Calculated properties

Al$_2$BeSiN$_4$ [I-42m, #121], Al on the Be site | r2SCAN with HSE06 band edges | (+1/0) charge transition level above the VBM: 4.62 eV | (+1/0) charge transition level below the CBM: 0.07 eV